1. Sr4HfN4 [P-1]: DFT (r2SCAN) energy above hull 0.0 meV/atom, cohesive energy 4.79 eV/atom, density 5.53 g/cm³, formation energy with spin-orbit coupling -1.156 eV/atom
2. Sr3Sc2Cu2O5Se2 [I4/mmm, no. 139]: DFT (r2SCAN) energy of formation -2.65 eV per atom